Ti12PtIn3 (P4/mmm) by r2SCAN -> average QTAIM charge of Ti 0.66 e, average QTAIM charge of Pt -2.83 e, average QTAIM charge of In -1.71 e
Nb₄GeC₂Sb (P-6m2, No. 187) by r2SCAN -> average QTAIM charge of Nb 1.37 e, average QTAIM charge of Ge -0.94 e, average QTAIM charge of C -1.87 e, average QTAIM charge of Sb -0.80 e
ScTi₂In₄ (I4/mmm, No. 139) by r2SCAN -> average QTAIM charge of Sc 1.45 e, average QTAIM charge of Ti 0.98 e, average QTAIM charge of In -0.85 e
BaSrAu₄ (Immm, No. 71) by r2SCAN -> average QTAIM charge of Ba 1.37 e, average QTAIM charge of Sr 1.48 e, average QTAIM charge of Au -0.71 e
Gd₂YMg₃RhIr₂ (Amm2, No. 38) by r2SCAN -> average QTAIM charge of Gd 1.42 e, average QTAIM charge of Y 1.62 e, average QTAIM charge of Mg 1.44 e, average QTAIM charge of Rh -3.28 e, average QTAIM charge of Ir -2.75 e
GeVF₅ (C2/c, No. 15) by r2SCAN+U -> average QTAIM charge of Ge 1.58 e, average QTAIM charge of V 2.14 e, average QTAIM charge of F -0.74 e
CsSrTiF₆ (Imma, No. 74) by r2SCAN+U -> average QTAIM charge of Cs 0.94 e, average QTAIM charge of Sr 1.73 e, average QTAIM charge of Ti 2.19 e, average QTAIM charge of F -0.81 e
CsTlPuCl₆ (Cc, No. 9) by r2SCAN+U -> average QTAIM charge of Cs 0.89 e, average QTAIM charge of Tl 0.81 e, average QTAIM charge of Pu 2.27 e, average QTAIM charge of Cl -0.66 e
V2MoMn3B4 (Amm2) by r2SCAN -> average QTAIM charge of V 1.16 e, average QTAIM charge of Mo 0.63 e, average QTAIM charge of Mn 0.39 e, average QTAIM charge of B -1.03 e
Sc8C3P2 (C2/m) by r2SCAN -> average QTAIM charge of Sc 1.47 e, average QTAIM charge of C -2.45 e, average QTAIM charge of P -2.23 e
Ti5Nb2 (C2/c) by r2SCAN -> average QTAIM charge of Ti 0.42 e, average QTAIM charge of Nb -1.05 e
Pd₁₄AgTe (Amm2, No. 38) by r2SCAN -> average QTAIM charge of Pd -0.04 e, average QTAIM charge of Ag 0.15 e, average QTAIM charge of Te 0.43 e